First-principles data

crystal & symmetry & system & functional & lattice thermal conductivity [W/m-K] & isotopically pure lattice thermal conductivity [W/m-K] & phonon thermal conductivity for a grain size of 100 nm [W/m-K] & thermal diffusivity due to phonons [mm²/s] & volumetric heat capacity at constant volume [MJ/(m³ K)] & anharmonic phonon linewidth as a percentage of phonon frequency (weighted by heat capacity) \\
\hline
Rb$_{2}$CoS$_{2}$ & Ibam & at 300 K & r²SCAN+rVV10 & 1.5 & 1.5 & 1.2 & 1.0 & 1.42 & 3.0 \\